DFT results

DFT (PBEsol) predicts that Li9NSe3 [Pm-3m, no. 221] has a cell volume V (Z = 1) of 181.5 Å³. r2SCAN meta-GGA gives Sc3O4 [C2/c, no. 15] a unit cell volume (Z = 16) of 1419 Å³. r2SCAN meta-GGA predicts that B1-MoN [Fm-3m, no. 225] has a unit cell volume of 80.80 Å³ and a number of formula units Z of 4. MACE-MPA-0 (machine-learned potential) predicts that WMo2Cr3B6 [C2, no. 5] has a volume of the unit cell (Z = 2) of 224.2 Å³. r2SCAN meta-GGA predicts that Cu2Ag3Se4 [P-1, no. 2] has a unit cell volume of 196.7 Å³ and a number of atoms in the cell of 9. Tersoff (force field) predicts that GeSi3 [Pmmn, no. 59] has a volume of the conventional unit cell of 165.1 Å³, a number of formula units Z of 2 and a volume per atom of 20.64 Å³. r2SCAN+rVV10 predicts that SnPb4Se5 [R-3m, no. 166] has a volume of the unit cell (hexagonal axes) of 855.6 Å³ and a number of formula units Z of 3. r2SCAN+D4 gives Cu2GaBTe4 [I-4] a volume of the conventional unit cell of 385.8 Å³ and a number of atoms in the cell of 16.